Computed values

δ′-NbN (#194) | r²SCAN | phonon energy ħω below which 50% of the resistivity ρ(77 K) arises: 23 meV